| Formula | Space group | Functional | Result |
|---|---|---|---|
| Cu2CdGeTe3Se | Cm | r2SCAN+rVV10 | mean phonon frequency 128 cm-1; Debye temperature of the mean phonon frequency 246 K; widest phonon gap 21 cm-1; zero point energy 23.8 meV/atom; isochoric specific heat at 298 K 0.248 J/(g K) |
| La2GeI2 | R-3m | r2SCAN+rVV10 | mean phonon frequency (La) 104 cm-1; mean phonon frequency (Ge) 137 cm-1; mean phonon frequency (I) 74 cm-1 |
| SrAsO3 | P1 | r2SCAN meta-GGA | mean phonon frequency (Sr) 130 cm-1; mean phonon frequency (As) 274 cm-1; mean phonon frequency (O) 423 cm-1 |
| Cu2CdSnTe3S | Cm | r2SCAN+rVV10 | mean phonon frequency (Cu) 118 cm-1; mean phonon frequency (Cd) 95 cm-1; mean phonon frequency (Sn) 131 cm-1; mean phonon frequency (Te) 113 cm-1; mean phonon frequency (S) 251 cm-1 |
| BiMg2IrO8 | Cmmm | r2SCAN meta-GGA | mean phonon frequency (Bi) 137 cm-1; mean phonon frequency (Mg) 307 cm-1; mean phonon frequency (Ir) 215 cm-1; mean phonon frequency (O) 449 cm-1 |
| potassium hydrogen cyanamide | P212121 | r2SCAN+rVV10 | mean phonon frequency (K) 121 cm-1; mean phonon frequency (C) 842 cm-1; mean phonon frequency (N) 526 cm-1; mean phonon frequency (H) 1596 cm-1 |
| InSbTe2 | R3m | r2SCAN+rVV10 | mean phonon frequency 76 cm-1; Debye temperature of the mean phonon frequency 145 K; widest phonon gap 0 cm-1; zero point energy 14.1 meV/atom; isochoric specific heat at 298 K 0.200 J/(g K) |
| NbRhGe | F-43m | r2SCAN meta-GGA | mean phonon frequency (Nb) 201 cm-1; mean phonon frequency (Rh) 190 cm-1; mean phonon frequency (Ge) 186 cm-1 |
| AgHfO(PO4) | C2/c | r2SCAN meta-GGA | mean phonon frequency (Ag) 79 cm-1; mean phonon frequency (Hf) 151 cm-1; mean phonon frequency (P) 639 cm-1; mean phonon frequency (O) 485 cm-1 |
| scandium tellurite | P63/m | r2SCAN meta-GGA | mean phonon frequency (Sc) 285 cm-1; mean phonon frequency (Te) 187 cm-1; mean phonon frequency (O) 417 cm-1 |
| Sr3UZr2N6 | C2/m | r2SCAN meta-GGA | mean phonon frequency (Sr) 152 cm-1; mean phonon frequency (U) 146 cm-1; mean phonon frequency (Zr) 181 cm-1; mean phonon frequency (N) 397 cm-1 |
| BaMnSbF | P4/nmm | r2SCAN+rVV10 | mean phonon frequency (Ba) 97 cm-1; mean phonon frequency (Mn) 157 cm-1; mean phonon frequency (Sb) 113 cm-1; mean phonon frequency (F) 221 cm-1 |
| Co3MnTe4 | P-43m | r2SCAN meta-GGA | mean phonon frequency 136 cm-1; Debye temperature of the mean phonon frequency 260 K; widest phonon gap 17 cm-1; zero point energy 25.2 meV/atom; isochoric specific heat at 298 K 0.258 J/(g K) |
| digallium pentatelluride | C2/m | r2SCAN+rVV10 | mean phonon frequency (Ga) 156 cm-1; mean phonon frequency (Te) 98 cm-1 |
| TlMnAs3S6 | P31c | r2SCAN meta-GGA | mean phonon frequency (Tl) 39 cm-1; mean phonon frequency (Mn) 128 cm-1; mean phonon frequency (As) 163 cm-1; mean phonon frequency (S) 222 cm-1 |
| Ag2BeSnS4 | I-4 | r2SCAN meta-GGA | mean phonon frequency (Ag) 69 cm-1; mean phonon frequency (Be) 458 cm-1; mean phonon frequency (Sn) 143 cm-1; mean phonon frequency (S) 254 cm-1 |
| EuH2 | Pnma | r2SCAN meta-GGA | mean phonon frequency (Eu) 93 cm-1; mean phonon frequency (H) 828 cm-1 |
| lead palladium oxide | Imma | r2SCAN meta-GGA | mean phonon frequency (Pb) 91 cm-1; mean phonon frequency (Pd) 188 cm-1; mean phonon frequency (O) 428 cm-1 |
| YAg3Ti4O12 | Im-3 | r2SCAN meta-GGA | mean phonon frequency 305 cm-1; Debye temperature of the mean phonon frequency 584 K; widest phonon gap 0 cm-1; zero point energy 56.6 meV/atom; isochoric specific heat at 298 K 0.511 J/(g K) |
| ErCrTeO6 | P-31c | r2SCAN+U | mean phonon frequency (Er) 125 cm-1; mean phonon frequency (Cr) 334 cm-1; mean phonon frequency (Te) 264 cm-1; mean phonon frequency (O) 476 cm-1 |
| Ba3MgIr2O9 | P-3m1 | r2SCAN meta-GGA | mean phonon frequency 302 cm-1; Debye temperature of the mean phonon frequency 579 K; widest phonon gap 131 cm-1; zero point energy 56.1 meV/atom; isochoric specific heat at 298 K 0.317 J/(g K) |
| TeS | P1 | r2SCAN+rVV10 | mean phonon frequency (Te) 94 cm-1; mean phonon frequency (S) 215 cm-1 |
| Zr(AsO4)F | C2/m | r2SCAN meta-GGA | mean phonon frequency (Zr) 227 cm-1; mean phonon frequency (As) 347 cm-1; mean phonon frequency (O) 470 cm-1; mean phonon frequency (F) 306 cm-1 |
| ZnScMo3O8 | Cc | r2SCAN+U | mean phonon frequency (Zn) 180 cm-1; mean phonon frequency (Sc) 264 cm-1; mean phonon frequency (Mo) 226 cm-1; mean phonon frequency (O) 447 cm-1 |